First-principles data

tetragonal TaPO5 in P4/nmm, no. 129, neutral O interstitial (O_i), 28-atom cell, from the pure elements / r2SCAN+rVV10 / defect formation enthalpy ΔHf: 1.75 eV
LuVO3 perovskite, neutral missing O atom (Va_O), site 8d at 0.19 0.56 0.69, O-rich / r2SCAN+U / defect formation enthalpy ΔHf: 6.40 eV
tetragonal cesium cadmium chloride Cs3CdCl5 in I4/mcm, no. 140, neutral missing Cl atom (V_Cl) (6-fold site), 36-atom cell, from the pure elements / r2SCAN+D4 (remark: doubtful: it includes the strain energy of another functional's geometry) / defect formation enthalpy ΔHf: 3.57 eV
monoclinic HfSeTe in C2/m, no. 12, neutral H interstitial (H_i), 36-atom cell, from the pure elements / PET-OMat-S (machine-learned potential) (remark: doubtful: it includes the strain energy of another functional's geometry) / defect formation enthalpy ΔHf: 0.79 eV